{"formula": "Ba2CaB2Se2S4", "sg": "P-1, #2", "xc": "HSE06", "volume of the unit cell (Z = 1) [Å³]": 280.2, "volume per atom [Å³]": 25.47}
{"formula": "NbRh", "sg": "P4/mmm, #123", "xc": "HSE06", "volume of the conventional unit cell [Å³]": 30.79, "number of formula units Z": 1}
{"formula": "rock-salt YSb", "xc": "rev-vdW-DF2", "cell volume V (Z = 4) [Å³]": 233.2}
{"formula": "PbH3Cl", "sg": "Cmc21", "xc": "PET-OMat-S+D3(BJ) (machine-learned potential)", "conventional cell volume [Å³]": 352.8, "number of atoms in the cell": 20}
{"formula": "TiRe3S5Te3", "sg": "P3m1, #156", "xc": "rVV10", "volume of the conventional unit cell (12 atoms) [Å³]": 256.7}
{"formula": "Cd2SiGePAs3", "sg": "P1", "xc": "PET-OMat-S (machine-learned potential)", "volume of the conventional unit cell (8 atoms) [Å³]": 197.9}
{"formula": "Nb2TiWO8", "sg": "Cm, #8", "xc": "PBEsol", "volume of the conventional unit cell (24 atoms) [Å³]": 298.8}
{"formula": "PdTeSe3", "sg": "P-1", "xc": "r2SCAN+rVV10", "unit-cell volume [Å³]": 268.4, "number of atoms in the cell": 10, "volume per atom [Å³]": 26.84}
{"formula": "Li11Mg2Ga5Al6O24", "sg": "C2/m, #12", "xc": "r2SCAN", "unit cell volume [Å³]": 811.2, "number of formula units Z": 2}
{"formula": "ZrTiNi2Ge2", "sg": "P-4m2, #115", "xc": "LDA", "cell volume [Å³]": 91.35, "number of formula units Z": 1, "volume per atom [Å³]": 15.22}
{"formula": "Ti4Tc3Pt", "sg": "Pmmm, #47", "xc": "r2SCAN", "unit-cell volume (Z = 1) [Å³]": 119.3}
{"formula": "Cs2Rb3InBr6", "sg": "C2/m, #12", "xc": "r2SCAN+rVV10", "cell volume [Å³]": 997.7, "number of atoms in the cell": 24}
{"formula": "C15 NbCr2", "xc": "OFR2", "unit cell volume (Z = 8) [Å³]": 323.2}
{"formula": "PbAlF5", "sg": "P2_1/m, #11", "xc": "r2SCAN", "unit-cell volume [Å³]": 181.2, "number of formula units Z": 2}
{"formula": "MgZnO2", "sg": "Cm", "xc": "r2SCAN", "unit-cell volume (24 atoms) [Å³]": 283.3}
{"formula": "TaNb3B4", "sg": "Cm, #8", "xc": "PET-OMat-S (machine-learned potential)", "unit cell volume (16 atoms) [Å³]": 184.3}
{"formula": "Mg2Nb3W5", "sg": "R-3m, #166", "xc": "r2SCAN", "unit cell volume (hexagonal axes, Z = 24) [Å³]": 4138}
{"formula": "W2CoPt9", "sg": "P4/mmm, #123", "xc": "HISS", "unit cell volume [Å³]": 178.3, "number of formula units Z": 1}
{"formula": "ScTaAg", "sg": "P4/nmm, #129", "xc": "AM05", "cell volume (6 atoms) [Å³]": 111.8, "volume per atom [Å³]": 18.63}
{"formula": "Al4N3As", "sg": "R-3m, #166", "xc": "SOGGA", "unit cell volume (hexagonal axes) [Å³]": 256.0, "number of formula units Z": 3}
{"formula": "La2SnSb", "sg": "Cmcm", "xc": "r2SCAN+rVV10", "volume of the conventional unit cell [Å³]": 536.3, "number of formula units Z": 4}
{"formula": "PoPBr", "sg": "P3m1, #156", "xc": "rev-vdW-DF2", "cell volume V [Å³]": 81.83, "number of formula units Z": 1, "volume per atom [Å³]": 27.28}
{"formula": "GaBO3", "sg": "P2_1, #4", "xc": "HSEsol", "unit cell volume (10 atoms) [Å³]": 101.0}
{"formula": "L12 LiAl3", "xc": "r2SCAN+rVV10", "unit cell volume [Å³]": 63.76, "number of atoms in the cell": 4}